DFT results

| Crystal | Space group | Functional | Density of states within about 0.4 eV of the Fermi energy [states/eV per atom] | Electron spin polarization in an energy window around E_F [%] | Largest atomic spin magnetic moment [μB] |
|---|---|---|---|---|---|
| rutile VO2 | P42/mnm | GGA-PBEsol | 0.541 | 69.66 | 0.862 |